First-principles data

r2SCAN gives an interstitial nitrogen atom (N_i) in Zr3PbO in #63 (remark: with one O atom pushed out of its site) a relaxation volume of one N interstitial of 6.9 Å3.